crystal & space group & method & result \\
\hline
NbMoS$_4$ & Amm2, #38 & rVV10 & unit-cell volume (Z = 2) 231.9 Å³; volume per atom 19.32 Å³ \\
GaAlAsSb & P3m1, #156 & DFT (PBEsol) & volume of the conventional unit cell 102.7 Å³; number of atoms in the cell 4; volume per atom 25.69 Å³ \\
Mg$_2$PtPd & P4/mmm, #123 & DFT (PBEsol) & cell volume V 61.59 Å³; number of formula units Z 1; volume per atom 15.40 Å³ \\
PbTaSe$_2$ & P$\bar{6}$m2, #187 & revTPSS & unit cell volume 95.88 Å³; number of formula units Z 1; volume per atom 23.97 Å³ \\
Lu$_2$S$_3$ & Pnma, #62 & r2SCAN meta-GGA & conventional cell volume (20 atoms) 407.6 Å³ \\
Hf$_3$Ti$_3$CoSeS & P$\bar{6}$, #174 & HSE06 hybrid DFT & unit cell volume 146.2 Å³; number of formula units Z 1; volume per atom 16.24 Å³ \\
In2AlGaS6 & P1 & r2SCAN meta-GGA & conventional cell volume (10 atoms) 245.5 Å³; volume per atom 24.55 Å³ \\
KCu$_3$S$_2$ & C2/m, #12 & HSEsol & conventional cell volume (Z = 4) 420.2 Å³; volume per atom 17.51 Å³ \\